DFT results

formula; symmetry; method; electric field gradient (EFG) Vzz at calcium nuclei [×10²¹ V/m²]; calcium electric field gradient (EFG) asymmetry parameter; magnitude of e²qQ/h at the Ca site [MHz]; highest-frequency Ca NQR line [MHz]; electric field gradient (EFG) Vzz at tungsten nuclei [×10²¹ V/m²]; tungsten electric field gradient (EFG) asymmetry parameter
WCaSbO₆; C2/c, monoclinic; r²SCAN+U; 1.26; 0.75; 1.25; 0.251; 17.1; 0.22